First-principles data

Task: estimate the PBE result for AlIn3P2As2 on AlGa3As4 at −0.5% strain, anion first (remark: positive if it keeps its carrier in the second material).
Answer: conduction band offset -0.113 eV